Compound & Symmetry & Method & Remark & Result \\
\hline
PbTi2SnO6 (lead titanium tin oxide) & P4/mmm, no. 123 & MACE-MPA-0 (machine-learned potential) & - & unit cell volume 124.2 Å³; number of atoms in the cell 10 \\
Fe3CoNi8 intermetallic & C2/m, no. 12 & MEAM (force field) & - & volume of the unit cell 269.7 Å³; number of formula units Z 2 \\
ScRhCd4 intermetallic & F-43m, no. 216 & DFT-PBEsol & - & cell volume 452.3 Å³; number of formula units Z 4 \\
ScNbMn4 intermetallic & R3m, no. 160 & r2SCAN+rVV10 & - & cell volume (hexagonal axes, 18 atoms) 275.6 Å³ \\
Cu5Li4 & I4/mmm & DFT-r2SCAN & - & unit cell volume (Z = 2) 224.3 Å³ \\
Ti3Te4 (titanium telluride) & C2/m, no. 12 & DFT-PBEsol & - & cell volume V 319.7 Å³; number of atoms in the cell 14; volume per atom 22.84 Å³ \\
LuPd2Al intermetallic & Fm-3m, no. 225 & DFT-PBE & - & unit-cell volume 280.8 Å³; number of atoms in the cell 16 \\
C14 Os2Sc & - & r2SCAN+D3 & - & unit cell volume (Z = 4) 196.2 Å³ \\
ε-silver vanadium oxide & C2/m, no. 12 & DFT-r2SCAN & - & cell volume (34 atoms) 407.0 Å³ \\
NaBaCdAs (sodium barium cadmium arsenide) & P4/nmm, no. 129 & DFT-PBEsol & - & volume of the unit cell (Z = 2) 230.1 Å³; volume per atom 28.76 Å³ \\
InGaMgS4 & R3m & SCAN+rVV10 & - & volume of the conventional unit cell (hexagonal axes) 447.9 Å³; number of formula units Z 3 \\
Ga7P2As4Sb & R3m & PET-OMAD-S (machine-learned potential) & - & unit cell volume (hexagonal axes) 953.2 Å³; number of formula units Z 3; volume per atom 22.70 Å³ \\
6H-Ba3O9SrTa2 & - & DFT-r2SCAN & - & volume of the unit cell (Z = 2) 497.5 Å³ \\
C2HfO8Zr & I-4m2, no. 119 & SevenNet-0 (machine-learned potential) & - & cell volume (24 atoms) 233.0 Å³ \\
PtAu intermetallic & Pm-3m, no. 221 & DFT (LDA) & - & cell volume V 31.25 Å³; number of formula units Z 1; volume per atom 15.63 Å³ \\
ScFe3B2 (scandium iron boride) & P6/mmm, no. 191 & WC & - & unit cell volume (Z = 1) 61.58 Å³ \\
S4SiZr & C2/m, no. 12 & DFT-r2SCAN & - & cell volume (Z = 4) 582.5 Å³ \\
zinc-blende iron mononitride & F-43m, no. 216 & DFT-r2SCAN & - & unit cell volume (8 atoms) 74.51 Å³ \\
Al2PSb & Fdd2 & DFT-HSE06 & - & unit-cell volume 782.4 Å³; number of formula units Z 8 \\
monoclinic ClKO3 & - & DFT-r2SCAN & - & unit cell volume 168.7 Å³; number of atoms in the cell 10; volume per atom 16.87 Å³ \\
Hf2N2O & P1, no. 1 & DFT-r2SCAN & - & unit cell volume (20 atoms) 250.4 Å³ \\
MgMnCuPt intermetallic & F-43m, no. 216 & DFT-HSE06 & not the ground state & conventional cell volume 244.8 Å³; number of atoms in the cell 16 \\
AuS2Br & C2221 & r2SCAN+rVV10 & - & unit cell volume (16 atoms) 413.8 Å³; volume per atom 25.86 Å³ \\
Pb2SSnTe2 & P3m1, no. 156 & DFT-PBEsol & - & unit cell volume 179.1 Å³; number of atoms in the cell 6 \\